Computed values

Compound	Symmetry	System	Theory	Remark	Result
Rb₂₃Pb₈Sc₁₅O₃₀	P-1, #2	-	r²SCAN+rVV10	-	magnetic moment per atom 0.00 μ_B/atom
RbAlAs₂	Fmmm, #69	-	r²SCAN+rVV10	-	magnetic moment per atom 0.00 μ_B/atom
Hf3Zr2FeSn3	P63/mcm	-	r²SCAN	-	largest atom-resolved magnetic moment 2.22 μB; volume magnetization μ0M 0.07 T; modulus of the electron spin polarization P(EF) 8 %; energy advantage of parallel spin alignment over the best alternative arrangement 15 meV per magnetic atom
AgBiSnSe3	P3m1	element: Ag	PET-MAD, harmonic (on a structure that the potential relaxed and DFT didn't)	-	frequency of the softest zone-centre optic mode with a machine-learning interatomic potential (negative when imaginary) 44 cm^-1; MLIP highest zone-center phonon frequency without the non-analytical correction 167 cm^-1; lowest cell-doubling zone-boundary phonon frequency (MLIP, imaginary modes shown as negative) 13 cm^-1; largest imaginary phonon frequency from a machine-learning potential (given as negative, 0 if none) 0 cm^-1; highest phonon frequency from a machine-learned interatomic potential 171 cm^-1; mean phonon frequency ⟨ω⟩ (MLIP) 87 cm^-1
NbRu2Al	Fm-3m	at 12 GPa	PET-OMAD-S (machine-learned potential)	without LO-TO splitting	highest phonon wavenumber at q = 0 (without LO–TO splitting) 332 cm^-1
BaPt₂Cd₂	I4/mmm, #139	-	r²SCAN+rVV10	-	atomic volume 23.4 Å^3/atom
rock-salt lead telluride	Fm-3m, #225	+2.25% biaxial (001) strain at constant perpendicular cell length	GGA-PBEsol	-	elastic strain energy 12.56 meV atom⁻¹; avg. in-plane stress (+ = tension) 2.516 GPa
Ba₃Cd₂Sb₂Te₂	R-3m, #166	-	r²SCAN+rVV10	-	atomic volume 36.9 Å^3/atom
SrRhH₃	Pm-3m, #221	-	GGA-PBEsol	-	magnetic moment per atom 0.00 μ_B/atom
Hf₆Cu₃Al₄	C2/m, #12	-	r²SCAN	-	density 10.18 g/cm^3; cohesive energy Ec 5.31 eV atom⁻¹; Fermi-level density of states 0.53 per eV per atom
Tl₂PdTe₃	P-3m1, #164	-	r²SCAN with the coupling to phonons	-	electronic specific heat coefficient γ calculated with r2SCAN 12.22 mJ/(mol K²)
AcB₂C₂	P4/mbm, #127	-	PBEsol, quasi-harmonic to first order	-	average linear thermal expansion coefficient at 300 K (PBEsol) 4.7 10⁻⁶/K; average linear thermal expansion coefficient from 300 to 1000 K calculated with PBEsol 5.9 10⁻⁶/K; average Grüneisen parameter at 300 K (PBEsol) 1.04